Simulation summary

Crystal & Space group & System & Method & Remark & Result \\
\hline
FeThAsN & P4/nmm, tetragonal & - & r2SCAN & - & density ρ 8.63 g/cm^3; energy relative to competing phases -95 meV atom⁻¹; cohesion energy 5.82 eV atom⁻¹ \\
Pt$_3$RhP$_8$ & R$\bar{3}$, rhombohedral & - & r2SCAN & - & density ρ 8.33 g/cm^3; cohesion energy 4.87 eV atom⁻¹; DOS at the Fermi level 0.378 per eV per atom \\
Cu$_2$TlSe$_2$ & I4/mmm, tetragonal & - & r2SCAN & - & density ρ 7.64 g/cm^3; cohesion energy 3.30 eV atom⁻¹; DOS at the Fermi level 0.441 per eV per atom \\
a-Ta$_{15.5}$Ti$_{8.3}$Nb$_6$O$_{70.2}$ & - & - & r2SCAN+rVV10 & a learned potential made the glass & density ρ 5.951 g/cm^3; elastic modulus 88.584 GPa; average cation coordination 5.546; average bond distance 1.948 angstrom; formation energy per atom -3.046 eV atom⁻¹ \\
ordered Ge$_{0.5}$Si$_{0.5}$ & P2$_1$, monoclinic & - & r2SCAN & - & density ρ 3.92 g/cm^3; energy relative to competing phases 8 meV atom⁻¹; cohesion energy 4.26 eV atom⁻¹ \\
Sn$_{12}$Sr$_4$GeO$_{15}$ & P3, trigonal & - & HSE06 & - & density ρ 5.42 g/cm^3; energy relative to competing phases 217 meV atom⁻¹ \\
SnCu$_3$Te$_4$ & I$\bar{4}$2m, tetragonal & - & r2SCAN+rVV10 & - & density ρ 6.27 g/cm^3; energy relative to competing phases -9 meV atom⁻¹; cohesion energy 3.39 eV atom⁻¹; DOS at the Fermi level 0.39 per eV per atom \\
Pb$_2$Cs$_2$AsP & R3m, rhombohedral & 2 + 2 superlattice & HSE06 & - & density ρ 5.884 g/cm^3; mean nearest-neighbor separation 3.020 angstrom; a-axis length 4.310 angstrom; lattice parameter c 82.75 angstrom; mean separation ⟨d⟩ between arsenic and its 3 closest neighbors 2.825 angstrom; mean separation ⟨d⟩ between phosphorus and its 3 closest neighbors 2.782 angstrom \\